Calculated properties

palladium pyrophosphate (Pd2P2O7) (space group C2/c, monoclinic)
functional: r²SCAN+SOC
remark: The undoped crystal's own electrons and holes change the coefficient by 10 μV/K or more up to 10¹⁹ per cm³ at 900 K, and the second set's often at heavier doping and lower temperature too. Those values, of which some even have their sign reversed, hang on the gap, and on giving electrons and holes the same relaxation time. r2SCAN usually makes a gap too narrow. HSE06 gives these bands a gap of 2.85 eV; The holes are so heavy that they may hop rather than move in bands, which the calculation assumes
undoped Seebeck coefficient (best conducting, 600 K): -947 μV/K
undoped Seebeck coefficient (best conducting, 900 K): -666 μV/K
undoped Seebeck coefficient (second, 600 K): -921 μV/K
undoped Seebeck coefficient (second, 900 K): -629 μV/K
undoped Seebeck coefficient (third, 600 K): -590 μV/K
undoped Seebeck coefficient (third, 900 K): -392 μV/K

YSbSe3 (space group P2_1/m, monoclinic)
functional: HSE06+SOC
undoped Seebeck coefficient (600 K): -178 μV/K
undoped Seebeck coefficient (900 K): -161 μV/K